Calculated properties

[HSE06 hybrid DFT] K2NiF4 (space group I4/mmm): calculated E_g (direct) = 6.37 eV
[r2SCAN+U] hexagonal Li5MnOF5 (space group P-6m2): ab-plane hole mass = 2.0 m₀
[HSE06 hybrid DFT] monoclinic TiCu3O4 (space group Cm), (010) slab, 4.4 Å thick layer: calculated band gap E_g = 0.00 eV; vs experiment: bulk TiCu3O4 (phase not stated): optical gap = 2.15 eV (powder, Tauc plot with exponent 1/2, UV-Vis DRS Tauc plot)
[OFR2] inverse Heusler Fe2CoGa: magnetic moment per atom = 1.34 μB per atom; vs experiment: Fe2CoGa (L2_1, Fm-3m): saturation moment per atom = 1.27 μB
[r2SCAN meta-GGA] hexagonal Ti3Mn3Ge2Si (space group P-62m): K_0 = 120 GPa
[r2SCAN+SOC] In7AlAs8 (space group F-43m), holes (remark: The undoped crystal's own electrons and holes change the coefficient by 10 μV/K or more up to 10¹⁸ per cm³ at 600 K and up to 10¹⁹ at 900 K, and the second set's often at heavier doping and lower temperature too. Those values, of which some even have their sign reversed, hang on the gap, and on giving electrons and holes the same relaxation time. r2SCAN usually makes a gap too narrow. HSE06 gives these bands a gap of 0.63 eV): maximum PF/τ at 300 K with a Seebeck coefficient of at least 100 μV/K in magnitude = 6.5 ×10¹⁰ W/(m K² s), maximum PF/τ at 600 K with a Seebeck coefficient of at least 100 μV/K in magnitude = 27 ×10¹⁰ W/(m K² s)
[r2SCAN+SOC] cubic LiInRh4O8 (space group F-43m) (remark: The undoped crystal's own electrons and holes change the coefficient by 10 μV/K or more up to 10¹⁸ per cm³ at 600 K and up to 10²⁰ at 900 K, and the second set's often at heavier doping and lower temperature too. Those values, of which some even have their sign reversed, hang on the gap, and on giving electrons and holes the same relaxation time. r2SCAN usually makes a gap too narrow. HSE06 gives these bands a gap of 2.36 eV): 600 K conductivity-to-relaxation-time ratio (undoped) = 0.0029 ×10¹⁸ per Ω m s, 900 K conductivity-to-relaxation-time ratio (undoped) = 0.11 ×10¹⁸ per Ω m s
[r2SCAN+rVV10] R-3m Ba3Nb2O8(0001) on C2/m MnPS3(001): W_sep = 0.31 J m⁻², d_min (film–substrate) = 3.55 Å, interface dipole potential = -0.37 eV
[TASK] hexagonal La2Te2HF (space group P-6m2): hole conductivity effective mass (directional harmonic mean) = 0.674 m₀
[r2SCAN meta-GGA] Sr2IrZn2 (space group C2/m): plasma frequency = 3.20 eV, r.m.s. Fermi speed = 4.71 ×10⁵ m/s, resistivity–mean free path product (ρλ) = 24.1 ×10⁻¹⁶ Ω m², lowest free-carrier plasma energy = 2.93 eV, largest principal value of ω_p = 3.64 eV, resistivity–mean free path product along the best axis = 19.4 ×10⁻¹⁶ Ω m²
[r2SCAN+rVV10] triclinic C16H22N2O4S (space group P1): effective mass of electrons = 1.70 m₀
[r2SCAN meta-GGA] monoclinic CuCoS2 (space group P21/m): ΔH_f = -0.39 eV/atom
[r2SCAN meta-GGA] cubic NiZrF6 (space group Fm-3m), (001) biaxial strain, ε = -1.5%: wavenumber of the lowest-lying optical phonon at the Brillouin zone centre (negative if imaginary) = -82.79 1/cm
[r2SCAN meta-GGA] monoclinic K3GdV2O8 (space group P21/m): energy above the convex hull = 0.0 meV atom⁻¹, cohesive energy of the solid = 5.55 eV/atom, mass density = 3.86 g/cm3
[r2SCAN meta-GGA] bixbyite Sc2O3, silicon incorporated on the scandium sublattice adjacent to silicon incorporated on the scandium sublattice (remark: the host may rearrange around Si_Sc–Si_Sc(+4)): (4+/3+) level relative to the valence band maximum = -0.19 eV
[HSE06+SOC] glaserite-type K3LuV2O8, conduction electrons: (S²σ/τ)_max at T = 300 K = 9.3 ×10¹⁰ W/(m K² s), (S²σ/τ)_max at T = 600 K = 22 ×10¹⁰ W/(m K² s), (S²σ/τ)_max at T = 900 K = 28 ×10¹⁰ W/(m K² s)
[r2SCAN meta-GGA] Sr3Ag2Ge4 (space group C2/m): ħω_p (intraband, unscreened) = 2.99 eV, lowest bare plasma energy over all polarisations = 1.74 eV, lowest plasmon energy = 12.26 eV, solar absorptance of an opaque sample = 56 %, luminous transmittance of a 10 nm thick film = 34 %, bandwidth of hyperbolic dispersion = 0.00 eV
[r2SCAN+rVV10 with HSE06 band edges] orthorhombic Sr3AlSb3 (space group Cmce), aluminum self-interstitial, growth conditions giving the lowest defect formation energy: defect formation energy ΔH_D,q (q = +3, E_F = E_V) = 0.43 eV, defect formation energy ΔH_D,q (q = +2, E_F = E_V) = 0.76 eV, defect formation energy ΔH_D,q (q = +1, E_F = E_V) = 1.21 eV, defect formation energy ΔH_D,q (q = 0, E_F = E_V) = 2.21 eV
[r2SCAN with HSE06 band edges] monoclinic CaTiSiO5 (space group C2/c), titanium-on-calcium antisite defect (remark: further charges may be stable): (2+/+) level relative to the valence band maximum = 2.95 eV, (2+/+) level's depth below the conduction band minimum = 1.74 eV, (+/0) level relative to the valence band maximum = 4.68 eV, (+/0) level's depth below the conduction band minimum = 0.00 eV
[r2SCAN meta-GGA] MgSnF6 (space group R-3): K_0 = 22 GPa
[r2SCAN+rVV10] monolayer phosphorene on Mo(111) (remark: the sheet didn't stay whole): rigid work of separation = 5.926 J m⁻², interlayer spacing at the contact = 1.422 Å, WF of the contact = 4.126 eV, vacuum-level shift ΔE_vac upon sheet adsorption = 0.691 eV
[r2SCAN meta-GGA] tetragonal BaAuInAl2 (space group I4mm): K_0 = 60 GPa
[r2SCAN meta-GGA] K2NaCuF6 (space group Fm-3m): energy above the convex hull = 0.0 meV atom⁻¹, cohesive energy of the solid = 3.80 eV/atom, mass density = 3.37 g/cm3
[r2SCAN meta-GGA] orthorhombic Ho(SeO3)Cl (space group Pnma), 300 K: frequency at which the normalised accumulated lattice thermal conductivity reaches 50% = 44 1/cm, frequency at which the normalised accumulated lattice thermal conductivity reaches 90% = 146 1/cm